Computed values

| Formula | Symmetry | System | Method | E_vac − E_F [eV] |
|---|---|---|---|---|
| titanium trialuminide (TiAl3) | I4/mmm | (101) facet, terminated by Al over Al, Al, Ti, Al, Al, Al and Ti | DFT (r2SCAN) | 4.5 |
| (0001)-oriented Zn2Au2MgSc surface | P-3m1 | terminated by AuZn over Sc | DFT (r2SCAN) | 4.4 |
| (110)-oriented SnPtSc2 surface | P4/mmm | 9.3 Å film | vdW-DF | 3.3 |
| CoGa2Al6 | P-62m | (10-10) surface, 11.8 Å film | r2SCAN+rVV10 | 4.4 |
| (100)-oriented BiIn2Au2 surface | Cmc21 | 6.4 Å film | HISS | 4.4 |
| (100)-oriented IrNiNb surface | Pnma | no spin | DFT (r2SCAN) | 4.1 |
| ReMo2WS8 | - | 2D sheet | r2SCAN+rVV10 | 4.2 |
| V5Sb4 | I4/m | (110) surface, ending in Sb over V | DFT (r2SCAN) | 4.6 |
| (310)-oriented InMg3N surface | Pm-3m | - | DFT (r2SCAN) | 3.6 |
| SrGe2 | P-3m1 | (10-11) surface, ending in Ge over Sr | DFT (r2SCAN) | 3.4 |
| (111)-oriented Al16Pd7Zr6 surface | Fm-3m | terminated by 3 Al over Pd4Al2 | DFT (r2SCAN) | 4.6 |
| (013)-oriented HgMg2 surface | Pnma | - | r2SCAN+rVV10 | 4.0 |
| ScBiSe | P4/nmm | (110) surface, 8.1 Å film | hybrid DFT (HSE06) | 3.7 |
| (132)-oriented Rh2Sr13 surface | P-1 | terminated by 2 Sr over Sr9Rh2 | DFT (r2SCAN) | 2.6 |
| FeCo3Ga2 | P4/mmm | (001) surface, ending in half a plane of Co over Ga, Co and Fe | DFT (r2SCAN) | 4.1 |
| (001)-oriented Hf3SeS surface | P4/nmm | - | r2SCAN+D4 | 3.9 |
| (112)-oriented NiMo4Ge3 surface | I4/mcm | no spin | DFT (r2SCAN) | 4.4 |
| (112)-oriented In2NiY surface | Cmcm | no spin | DFT (r2SCAN) | 4.0 |
| (001)-oriented ReSrO3 surface | C2/m | 12.5 Å film | DFT-LDA | 3.8 |
| Sc2ZrGe3 | Cmcm | (113) surface | DFT (r2SCAN) | 4.1 |
| (01-1)-oriented ordered W0.5Mo0.5O2 surface | P-1 | - | DFT (r2SCAN) | 4.1 |
| (11-20)-oriented Al2Pt4LaMg surface | R-3m | 6.4 Å film | DFT (r2SCAN) | 4.0 |
| (010)-oriented RhMg5Y surface | Cmcm | terminated by a half layer of Mg over 2 Mg and Y | DFT (r2SCAN) | 3.4 |
| (10-11)-oriented Rh3Mg2Sb2 surface | R3m | terminated by a half layer of Mg over Sb | DFT (r2SCAN) | 3.8 |
| (001)-oriented AuRhLa2 surface | Amm2 | terminated by Rh over La | DFT (r2SCAN) | 3.2 |
| (0001)-oriented Co4Fe5Ge surface | R-3m | - | DFT (r2SCAN) | 4.7 |
| (0001)-oriented AlNb2B6 surface | P6/mmm | - | DFT (r2SCAN) | 4.8 |
| (131)-oriented Ga2Ta3Si4 surface | Fddd | - | DFT (r2SCAN) | 4.6 |
| CaIrO3 | Cmcm | (001) surface, ending in CaO over O | DFT (r2SCAN) | 3.2 |
| (110)-oriented TaTiN surface | Pnma | terminated by Ta over TiN | DFT (r2SCAN) | 3.8 |
| TiNiSb | F-43m | (100) surface | DFT (r2SCAN) | 4.0 |
| (110)-oriented Sc2BC2 surface | I4/mmm | terminated by Sc2BC2 over Sc2BC2 | DFT (r2SCAN) | 3.2 |